Calculated properties

DFT-HSE06 predicts that Be vacancy in α-BeCl2 (space group Ibam) has a (+1/0) defect level above the top of the valence band of 0.22 eV, a donor ionization energy (+1/0) of 7.63 eV, an acceptor ionization energy (0/-1) of 2.95 eV, a (0/-1) defect level below the bottom of the conduction band of 4.90 eV, a (-1/-2) defect level above the top of the valence band of 3.40 eV and a (-1/-2) defect level below the bottom of the conduction band of 4.45 eV.

r2SCAN + spin-orbit coupling predicts that AgCuO2 (space group No. 12) (remark: The undoped crystal's own electrons and holes change the coefficient by 10 μV/K or more up to 10²⁰ per cm³ at 300 K, up to 10²¹ at 600 K and up to 10²¹ at 900 K, and the second set's often at heavier doping and lower temperature too. Those values, of which some even have their sign reversed, hang on the overlap, and on giving electrons and holes the same relaxation time. r2SCAN can close a real gap. HSE06 gives these bands a gap of 0.83 eV) has an intrinsic S at T = 300 K (DOS scattering model) of -2 uV/K, an intrinsic S at T = 600 K (DOS scattering model) of 22 uV/K and an intrinsic S at T = 900 K (DOS scattering model) of 19 uV/K.

r2SCAN+rVV10 predicts that V6O13 (hexavanadium tridecaoxide) (space group No. 12) has a surface energy for the energetically favored orientation and termination of 0.46 J/m2 and a WF of the most easily formed facet in its most stable termination of 7.26 eV.

r2SCAN+rVV10 gives Sb3Te2 (space group No. 166) a ΔEf of -0.05 eV per atom.

DFT (LDA) predicts that the (11-20) surface plane of CCrMoN (space group No. 156) (8.3 Å thick film) has a density of states N(E) averaged over approximately EF ± 0.2 eV of 0.510 states/eV per atom.

DFT-r2SCAN gives RbGaSi2S6 (space group P1) a calculated density of 2.83 g cm⁻³, a formation energy ΔEcp relative to the most competing phases of -31 meV atom⁻¹ and an atomization energy per atom of 4.06 eV per atom.

DFT-r2SCAN predicts that Au3PdZn (space group No. 2) has a ΔEf of -0.20 eV per atom.

DFT-r2SCAN gives HPtTh (space group No. 11) a cell volume per atom of 17.4 Å^3/atom.

r2SCAN+U+rVV10 gives NaFeCl5 (space group C2/c) an E above hull of 125 meV atom⁻¹ and a calculated density of 2.61 g cm⁻³.

r2SCAN + spin-orbit coupling predicts that C10H14Cl2N4OZn (space group No. 2) has a r2SCAN band gap with spin-orbit coupling of 3.83 eV.

r2SCAN+DMFT at 600 K with a fixed double counting, paramagnetic predicts that C3Hf4P2V (space group No. 164) (double counting: fixed, bands: r2scan, kelvin: 600) has a gap in the paramagnetic DMFT spectral function of 0.0 eV, a DFT+DMFT mass enhancement factor of 1.32, a DMFT electronic specific heat coefficient per formula unit of 11.3 mJ/(mol K²), a largest PM-state long-lived site magnetic moment along one axis calculated with DMFT of 0.50 μ_B and a maximum instantaneous local moment along a single axis (DMFT) of 1.92 μ_B.

DFT-r2SCAN predicts that SrLa5Zn6 (space group Cmmm) has a per-atom electron population of the occupied La(5d) states of 2.7, an occupied La 5d band center relative to the Fermi level of -1.58 eV, a per-atom electron population of the occupied La(4f) states of 0.2, an occupied La 4f band center relative to the Fermi level of -0.92 eV, a per-atom electron population of the occupied Zn(3d) states of 9.9 and an occupied Zn 3d band center relative to the Fermi level of -7.21 eV.

DFT-r2SCAN predicts that NSZr6 (space group No. 155) has an absorptive part of the interband relative permittivity at 3 eV of 14 and an absorptive part of the interband relative permittivity at 5 eV of 7.1.

DFT-r2SCAN predicts that Sr2CaMoO6 (space group Fm-3m) has a G of 49.8 GPa, an elastic modulus of 132 GPa, a negative ratio of transverse to axial strain of 0.33, a calculated density of 4.82 g cm⁻³, a bulk modulus of 127 GPa and a universal anisotropy of 2.2.

DFT-r2SCAN gives the neutral point defect V_Al in AlCu2La2 (space group No. 15) (Al-rich) (remark: ends as Cu on Al's site beside a vacancy of Cu) a defect formation energy of 1.48 eV.

r2SCAN+U gives Sr2FeTaO6 (space group P21/c) (at 300 K) a median mean free path of heat carriers of 4.0 nm, a median heat-carrier speed of 2.5 km/s and a median relaxation time τ of the heat carriers of 2.2 ps.